crystal & system & theory & conductivity effective mass m*$_{a}$ (300 K) [mₑ] & conductivity effective mass along the c axis at 300 K [mₑ] \\
\hline
α-mercury sulfide & conduction electrons & PBEsol on HSE06 bands+SOC & 0.64 & 0.34 \\